Computed values

According to r²SCAN, MnScGe [P6̄2m, #189] (remark: doubtful) has a unit cell volume (Z = 3) of 157.5 Å³. According to r²SCAN, Ga₂Ru₃Mo₃ [R3m, #160] has a volume of the unit cell (hexagonal axes, 24 atoms) of 346.1 Å³. According to r2SCAN+rVV10, SnHgRb₂Te₄ [I4̄2m, #121] has a unit cell volume of 576.3 Å³ and a number of atoms in the cell of 16. According to HISS, Y3N2 [R-3m] has a unit-cell volume (hexagonal axes, Z = 3) of 274.7 Å³ and a volume per atom of 18.31 Å³. According to r2SCAN+rVV10, Np₂PdRbSe₄ [Cmcm, #63] has a unit cell volume of 870.1 Å³ and a number of atoms in the cell of 32. According to PET-OMAD-S (machine-learned potential), δ-TiH2 [Fm-3m] has a conventional cell volume of 83.71 Å³, a number of formula units Z of 4 and a volume per atom of 6.976 Å³. At the PBE+D3(BJ) level, Bi₅AsSe₃Te₃ [P3m1, #156] shows a cell volume V of 357.4 Å³ and a number of atoms in the cell of 12. At the PBE+D4 level, LiAg4Cl5 [P-1] shows a volume of the unit cell (10 atoms) of 204.2 Å³. At the PET-OMAD-S+D3(BJ) (machine-learned potential) level, Al₃InAs₄ [Pmm2, #25] shows a unit cell volume of 187.1 Å³ and a number of formula units Z of 1. According to r²SCAN, InAl3PSb3 [R3m] has a volume of the unit cell (hexagonal axes) of 684.4 Å³, a number of atoms in the cell of 24 and a volume per atom of 28.52 Å³. At the PET-OMat-S (machine-learned potential) level, Os₄ScLu [P6₃mc, #186] shows a volume of the unit cell of 206.9 Å³ and a number of atoms in the cell of 12. At the r²SCAN level, Ti₅HfN₅ [Cm, #8] shows a unit cell volume (22 atoms) of 236.3 Å³. At the PBE level, Sr2ZrPbO6 [Amm2] shows a unit cell volume (Z = 2) of 305.3 Å³. According to r²SCAN, Ga₂AgLi [Fm3̄m, #225] has a unit-cell volume of 256.3 Å³, a number of atoms in the cell of 16 and a volume per atom of 16.02 Å³. At the PET-OMAD-S (machine-learned potential) level, ZrCu₂TeS₂ [C2/m, #12] shows a cell volume of 472.3 Å³, a number of formula units Z of 4 and a volume per atom of 19.68 Å³. At the MACE-MPA-0 (machine-learned potential) level, AlGa₂P₃ [I4̄m2, #119] shows a unit-cell volume of 250.1 Å³, a number of formula units Z of 2 and a volume per atom of 20.84 Å³. At the SevenNet-l3i5 (machine-learned potential) level, Au₅Ni [Cmmm, #65] shows a conventional cell volume (Z = 2) of 205.2 Å³ and a volume per atom of 17.10 Å³. At the r²SCAN level, AlHf₂Ge₃ [Amm2, #38] shows a cell volume of 212.6 Å³, a number of atoms in the cell of 12 and a volume per atom of 17.72 Å³. At the PBE+D3 level, half-Heusler SnPtTi shows a volume of the conventional unit cell (Z = 4) of 234.0 Å³. According to r²SCAN, Ga₃CuNd₂ [Imm2, #44] has a volume of the unit cell (Z = 2) of 263.6 Å³. At the r2SCAN+D3(BJ) level, Cu2O3 [Fdd2] (remark: doubtful: it relaxed to a cell whose proportions differ from the given one's by over 8%) shows a cell volume (40 atoms) of 385.1 Å³. At the HSE06 level, V₂TaN₃ [P4/mmm, #123] shows a cell volume V of 64.84 Å³, a number of atoms in the cell of 6 and a volume per atom of 10.81 Å³. At the r²SCAN level, Ga₂AlCa [Cmcm, #63] shows a cell volume of 321.8 Å³ and a number of formula units Z of 4. According to SevenNet-0 (machine-learned potential), Ir₅WTa₆ [Cmmm, #65] has a unit-cell volume (24 atoms) of 393.3 Å³. At the PBEsol level, MoTa [Cmmm, #65] shows a conventional cell volume (Z = 2) of 65.45 Å³. At the r²SCAN level, Ni₁₆Dy₆Si₇ [Fm3̄m, #225] shows a unit cell volume (Z = 4) of 1587 Å³ and a volume per atom of 13.68 Å³. According to PBEsol, SnGe₉ [Cm, #8] has a conventional cell volume (20 atoms) of 478.7 Å³. At the SevenNet-0 (machine-learned potential) level, Co₂Hf₃Si₂Ge [Cmc2₁, #36] shows a cell volume V of 497.2 Å³ and a number of formula units Z of 4. According to r2SCAN+rVV10, Mn2Nb9S6 [P-62m] has a unit cell volume of 309.6 Å³ and a number of atoms in the cell of 17. According to PBEsol, Sn₃Au₄Sb [I4/mmm, #139] has a volume of the conventional unit cell of 360.3 Å³, a number of formula units Z of 2 and a volume per atom of 22.52 Å³. At the r2SCAN+rVV10 level, BiAl₂InSb₂ [P4̄m2, #115] shows a unit-cell volume (12 atoms) of 381.6 Å³. According to PBE, Y₂GeI₂ [P3̄m1, #164] has a cell volume (5 atoms) of 180.2 Å³.